formula; space group; theory; remark; result
AuNiO2; P63/mmc; HSE06; -; total spin moment 1.00 μB per formula unit
Cs7Mo3O13; P-1; r2SCAN+U; the magnetic order is undecided; total spin moment 1.00 μB per formula unit
Fe2RhCo; P4/mmm; PBE; -; net magnetic moment 8.55 μB/formula unit
BeAl2C2; P-4m2; r2SCAN; -; net magnetic moment 0.00 μB per formula unit
MgCrF6; R-3; r2SCAN+U; -; magnetic moment 2.0 μB/formula unit
Rb2BeSiS4; C2/c; r2SCAN; -; net moment 0.00 μB/formula unit
Gd2Ge2O7; C2/m; r2SCAN+SOC; other calculations of this phase find no net moment; magnetic moment 13.95 μB/formula unit
BaAg(SO4)2; C2/m; r2SCAN; -; net magnetic moment 0.00 μB per formula unit
Cs2KTiF6; Fm-3m; r2SCAN-L; -; total magnetic moment per formula unit 1.0 μB
Th9CN2; I4/mmm; PBE; -; total spin moment per formula unit 0.00 μB
V2Se3Te; P-6m2; PBEsol; other calculations of this phase find no net moment; total magnetic moment per formula unit 1.88 μB
RuMn2Al3; P4/mmm; WC; another spin order may be lower; magnetic moment 4.12 μB per formula unit
PaNiIn; F-43m; r2SCAN; -; magnetic moment 0.00 μB per formula unit
ScIr2B2; Fddd; r2SCAN; -; total magnetization 0.00 μB per formula unit
Ca2CuO3; Immm; vdW-DF3-opt2; in its own antiferromagnetic order; magnetic moment 0.00 μB per formula unit
Bi2Nb3S6; P-62m; PBEsol; -; total spin moment 0.00 μB per formula unit
Co2Cr2Nb2O9; Cc; r2SCAN; another spin order may be lower; total spin moment 14.00 μB/formula unit
Cs3Y2Br9; P-3m1; r2SCAN+rVV10; -; total magnetic moment 0.00 μB/formula unit
Ca3V2O3S4; P63; r2SCAN; -; magnetic moment per formula unit 2.00 μB
ZnInAsTe; R3m; HSE06; -; net moment per formula unit 0.00 μB
LuAgSe2; R-3m; r2SCAN+rVV10; -; magnetic moment 0.00 μB per formula unit
CdVF5; Cmcm; PBE+U; another spin order may be lower; net magnetic moment 2.00 μB per formula unit
KTlAl2O4; P21; r2SCAN; -; magnetic moment 0.00 μB per formula unit
LiMn2Rh3; P4/mmm; r2SCAN; another spin order may be lower; magnetic moment 7.59 μB/formula unit